r2SCAN+SOC gives marcasite FeS2 [Pnnm] (remark: The undoped crystal's own electrons and holes change the coefficient by 10 μV/K or more up to 10¹⁸ per cm³ at 900 K, and the second set's often at heavier doping and lower temperature too. Those values hang on the gap, and on giving electrons and holes the same relaxation time. r2SCAN usually makes a gap too narrow. HSE06 gives these bands a gap of 2.23 eV) an intrinsic σ/τ at 600 K of 4.7e-05 ×10¹⁸ per Ω m s and an intrinsic σ/τ at 900 K of 0.0081 ×10¹⁸ per Ω m s.
r2SCAN+SOC gives Ba3CrN3 [P63/m] (remark: The undoped crystal's own electrons and holes change the coefficient by 10 μV/K or more up to 10²⁰ per cm³ at 300 K, up to 10²¹ at 600 K and up to 10²¹ at 900 K, and the second set's often at heavier doping and lower temperature too. Those values, of which some even have their sign reversed, hang on the overlap, and on giving electrons and holes the same relaxation time. r2SCAN can close a real gap. HSE06 gives these bands no gap) an intrinsic σ/τ at 300 K of 29 ×10¹⁸ per Ω m s, an intrinsic σ/τ at 600 K of 30 ×10¹⁸ per Ω m s and an intrinsic σ/τ at 900 K of 30 ×10¹⁸ per Ω m s.
r2SCAN+SOC gives ordered SrTe0.8Se0.2 [I4/mmm] an intrinsic σ/τ at 900 K of 5.8e-05 ×10¹⁸ per Ω m s.
r2SCAN+SOC gives CuS2Sc [P3m1] (remark: The undoped crystal's own electrons and holes change the coefficient by 10 μV/K or more up to 10¹⁸ per cm³ at 900 K, and the second set's often at heavier doping and lower temperature too. Those values hang on the gap, and on giving electrons and holes the same relaxation time. r2SCAN usually makes a gap too narrow. HSE06 gives these bands a gap of 1.89 eV) a relaxation-time-normalized electrical conductivity of the undoped crystal parallel to the a axis at 600 K of 0.00032 ×10¹⁸ per Ω m s, a relaxation-time-normalized electrical conductivity of the undoped crystal parallel to the a axis at 900 K of 0.021 ×10¹⁸ per Ω m s, an intrinsic electrical conductivity in the c direction divided by the relaxation time at 600 K of 0.00030 ×10¹⁸ per Ω m s and an intrinsic electrical conductivity in the c direction divided by the relaxation time at 900 K of 0.018 ×10¹⁸ per Ω m s.